Computed values

## orthorhombic CuMgO2 [Cmmm]
DFT-r2SCAN results
minimum Cu–O interatomic distance: 1.85 Å
minimum Mg–O interatomic distance: 2.01 Å

## monoclinic CoSb2F8 [C2/m]
DFT-HSE06 results
computed VBM–CBM gap: 4.56 eV

## BaZnOS [Pca21]
DFT-r2SCAN results
band gap pressure coefficient: 32.3 meV/GPa
computed volumetric deformation potential of the energy gap: -1.35 eV
computed volume deformation potential of the minimum direct band gap: -1.35 eV
bulk modulus: 41.8 GPa

## monoclinic Mo2Pd5Pt5 [C2/m]
DFT-r2SCAN results
DOS at EF: 0.80 per eV per atom

## tetragonal Sr4As2O [I4/mmm]
r2SCAN+rVV10 results
density: 4.52 g cm⁻³
ΔE vs. competing phases: -44 meV per atom
cohesive energy of the solid: 4.27 eV atom⁻¹

## orthorhombic Lu7Pd2Te2 [Imm2]
DFT-r2SCAN results
ε2 at 3 eV excluding the intraband (Drude) term: 7.4
ε2 at 5 eV excluding the intraband (Drude) term: 8.5

## tetragonal CuIn2PS2 [I-4m2], at 300 K
DFT-r2SCAN results
a-axis κph within one 100 nm crystallite: 4.2 W/m·K
κL ∥ b (within one 100 nm grain): 4.2 W/m·K
lattice thermal conductivity along the c axis within a single 100 nm grain: 2.3 W/m·K

## rhombohedral BiCr3(BO3)4 [R32], (11-23) facet, O (out of BO) termination above half a plane of O and Cr, from the bulk band edges
r2SCAN+U results
surface IP: 5.81 eV

## rhombohedral In2ZrI6 [R-3], sheet, 1 layer
r2SCAN+rVV10 results
cleavage energy: 0.20 J/m^2

## Cd3O2 [Cc]
r2SCAN shifted to the HSE06 gap results
real part of the refractive index for E ∥ b at 589 nm: 3.24
n (λ = 589 nm, E at 39° to a): 3.44
refractive index at 20° from [001] at a wavelength of 589 nm: 4.04

## monoclinic La3Cu3BiSb3 [C2], (11-2) facet
DFT-r2SCAN results
remark: may be polar
surface formation energy: 0.99 J/m^2

## CF-type monocalcium aluminate
DFT-r2SCAN results
highest polar LO phonon frequency: 812 cm⁻¹

## monoclinic C2H3CuN4S [P21/c]
r2SCAN+rVV10 results
electron effective mass parallel to the layers: 7.0 m₀
electron DOS effective mass: 14 m₀
conduction-band effective DOS at 300 K: 1.3e+21 cm^-3
energy separation to the next conduction band: 0.00 eV
effective mass of a hole (m*h): 15 m₀
in-plane hole effective mass: 10 m₀

## orthorhombic Rb4PbTiO6 [Amm2]
r2SCAN+U results
shear modulus: 18 GPa
Young's modulus (Y): 48 GPa

## monoclinic TlHgInI2 [P21/m]
r2SCAN+rVV10 results
In-site Vzz: 3.03 ×10²¹ V/m²
asymmetry parameter of the electric field gradient at In: 0.67
size of the In NMR quadrupolar coupling CQ: 56.6 MHz
highest NQR transition frequency for In: 9.09 MHz

## orthorhombic BaLaAuSi3 [Fmmm]
DFT-r2SCAN results
Bader partial charge averaged over Ba sites: 1.23 e
Bader partial charge averaged over La sites: 1.48 e
Bader partial charge averaged over Au sites: -1.18 e
Bader partial charge averaged over Si sites: -0.51 e